{"formula": "cubic BAs", "sg": "F-43m", "xc": "GFN1-xTB (tight binding)", "unit cell volume [Å³]": 104.5, "number of formula units Z": 4}
{"formula": "ilmenite-type MnNiO3", "sg": "R-3", "xc": "MACE-MPA-0+D3(BJ) (machine-learned potential)", "cell volume V (hexagonal axes, Z = 6) [Å³]": 296.3, "volume per atom [Å³]": 9.876}
{"formula": "MnZn6", "sg": "Cmmm", "xc": "PBEsol", "remark": "doubtful", "volume of the unit cell [Å³]": 202.1, "number of formula units Z": 2}
{"formula": "TiNbN2", "sg": "P-6m2", "xc": "SevenNet-l3i5 (machine-learned potential)", "unit cell volume (4 atoms) [Å³]": 41.65}
{"formula": "ZB GaAs", "xc": "GFN1-xTB (tight binding)", "cell volume (8 atoms) [Å³]": 192.9}
{"formula": "LiI", "sg": "P63/mmc", "xc": "r2SCAN+rVV10", "unit-cell volume (4 atoms) [Å³]": 114.2}
{"formula": "Ca2TiO4", "sg": "I4/mmm", "xc": "LDA", "unit cell volume (14 atoms) [Å³]": 166.1}
{"formula": "Na2CaO2", "sg": "P-3m1", "xc": "PET-OMat-S+D3(BJ) (machine-learned potential)", "unit cell volume (5 atoms) [Å³]": 67.72, "volume per atom [Å³]": 13.54}
{"formula": "K2Li2PtO4", "sg": "C2/m", "xc": "MACE-MPA-0 (machine-learned potential)", "cell volume V [Å³]": 228.7, "number of formula units Z": 2}
{"formula": "GeP2", "sg": "Pa-3", "xc": "LDA", "unit cell volume (Z = 4) [Å³]": 204.3}
{"formula": "Cd4Zn3S7", "sg": "Imm2", "xc": "TPSS", "cell volume [Å³]": 649.2, "number of formula units Z": 2}
{"formula": "Ni2Au3CuSn6", "sg": "P-31c", "xc": "PBEsol", "cell volume (24 atoms) [Å³]": 468.4}
{"formula": "SmAuAs2", "sg": "Pnma", "xc": "r2SCAN", "conventional cell volume [Å³]": 341.9, "number of atoms in the cell": 16}
{"formula": "CaWO4", "sg": "I41/a", "xc": "PET-OMAD-S (machine-learned potential)", "cell volume V [Å³]": 307.3, "number of atoms in the cell": 24, "volume per atom [Å³]": 12.80}
{"formula": "V2CN", "sg": "R-3m", "xc": "GFN1-xTB (tight binding)", "unit cell volume (hexagonal axes) [Å³]": 102.3, "number of formula units Z": 3, "volume per atom [Å³]": 8.526}
{"formula": "Co", "sg": "Fm-3m", "xc": "MEAM (force field)", "unit cell volume (4 atoms) [Å³]": 44.23}
{"formula": "InTeI", "sg": "P21/c", "xc": "r2SCAN+rVV10", "conventional cell volume (Z = 4) [Å³]": 467.9, "volume per atom [Å³]": 38.99}
{"formula": "NiCuIn", "sg": "P3m1", "xc": "LDA", "volume of the unit cell (Z = 2) [Å³]": 80.29}
{"formula": "Li2TlPO4", "sg": "I-42m", "xc": "HSE06", "unit cell volume (16 atoms) [Å³]": 202.2, "volume per atom [Å³]": 12.64}
{"formula": "Ag2PtMoTe6", "sg": "P3", "xc": "r2SCAN+rVV10", "cell volume V (Z = 8) [Å³]": 2066, "volume per atom [Å³]": 25.83}
{"formula": "CaPbPt3O8", "sg": "R3m", "xc": "SevenNet-0 (machine-learned potential)", "unit-cell volume (hexagonal axes, Z = 3) [Å³]": 554.2}
{"formula": "C30H22Cl6N6Pd", "sg": "P-1", "xc": "r2SCAN+rVV10", "unit cell volume (65 atoms) [Å³]": 731.9}
{"formula": "ThMoCN2", "sg": "Cc", "xc": "r2SCAN", "unit-cell volume (20 atoms) [Å³]": 270.6}
{"formula": "ordered Mg0.5Hg0.5S", "sg": "R3m", "xc": "PET-OMAD-S (machine-learned potential)", "cell volume V (hexagonal axes, 12 atoms) [Å³]": 286.2}
{"formula": "Se2Br", "sg": "C2/m", "xc": "LDA", "unit-cell volume (Z = 4) [Å³]": 311.5}
{"formula": "YSc2N3", "sg": "Immm", "xc": "PBEsol", "conventional cell volume (Z = 2) [Å³]": 146.8}
{"formula": "Pb2TeS", "sg": "P4/mmm", "xc": "PBE", "unit cell volume [Å³]": 128.1, "number of formula units Z": 1}
{"formula": "W2Cr2PN3", "sg": "P3m1", "xc": "PET-OMat-S (machine-learned potential)", "unit-cell volume [Å³]": 82.08, "number of formula units Z": 1}
{"formula": "FeSi-type MnSi", "xc": "r2SCAN", "volume of the conventional unit cell (8 atoms) [Å³]": 94.56, "volume per atom [Å³]": 11.82}
{"formula": "Zn4AlAsS4", "sg": "I-4", "xc": "r2SCAN", "unit cell volume [Å³]": 405.8, "number of atoms in the cell": 20}
{"formula": "Nb2CN", "sg": "I41/amd", "xc": "HSE06", "unit-cell volume [Å³]": 172.9, "number of atoms in the cell": 16}
{"formula": "Mg2Zr3TiO10", "sg": "Cm", "xc": "rigid-ion Morse (force field)", "unit cell volume [Å³]": 425.3, "number of atoms in the cell": 32}